* rhombohedral FeMg₂BiO₆ (R3): r2SCAN shear modulus 83 GPa, Young's modulus E 212 GPa
* monoclinic InTlCl₆ (C2), -1.2% (001) biaxial strain: HSE06+D3 calculated minimum direct band gap 3.915 eV, energy relative to the unstrained structure 1.396 meV atom⁻¹, average in-plane stress (tensile positive) -0.649 GPa
* alpha-AgGaO₂ (R3̄m): HSE06 calculated VBM–CBM gap 2.0 eV; vs experimental value: band gap = 2.38 eV (α, delafossite)
* monoclinic C₁₀H₁₈N₂O₇(010) slab (Pc), terminated by H (out of CHO), with O (out of CO), HO (out of H₂O), H (out of H₂O), CH, C (out of CO), CO (out of CHO) and C beneath, from the bulk band edges: HSE06 surface ionization energy 7.8 eV
* monoclinic CeBa₂Br₈ (C2/m): r2SCAN+rVV10 shifted to the HSE06 gap real part of the refractive index for E ∥ a at 589 nm 1.97, real part of the refractive index for E ∥ b at 589 nm 2.02, refractive index at 589 nm normal to the ab plane 2.08
* Tb2RuGe2 (C2/m): r2SCAN absorption cross section per unit volume of a small sphere in water from 400 to 700 nm 14 μm²/μm³, absorption cross section per unit volume of a small sphere in water from 700 to 1350 nm 5.6 μm²/μm³
* Zn (0001) [P6₃/mmc] on an In₄Te₃ (010) [Pnnm] substrate: r2SCAN+rVV10 smallest cross-interface atomic separation 2.81 Å, dipole-induced potential shift at the interface -0.05 eV
* triclinic Zr₃Gd₄O₁₂(12̄0) slab (P1̄), O-terminated, with O and 2 O beneath: r2SCAN surface energy σ 1.0 J/m²